Calculated properties

Cu2 F8 Pd1 [P21/c, monoclinic] by r2SCAN+U => number of electrons in occupied 3d states per Cu atom 9.1, occupied Cu 3d band center relative to the valence band maximum -2.75 eV, number of electrons in occupied 4d states per Pd atom 7.5, occupied Pd 4d band center relative to the valence band maximum -3.62 eV, number of electrons in occupied 2p states per F atom 5.6, occupied F 2p band center relative to the valence band maximum -3.01 eV
C17H11Br2NO2 [P-1, triclinic] by r2SCAN+rVV10 => number of electrons in occupied 2p states per N atom 3.1, occupied N 2p band center relative to the valence band maximum -5.67 eV, number of electrons in occupied 4p states per Br atom 5.0, occupied Br 4p band center relative to the valence band maximum -2.67 eV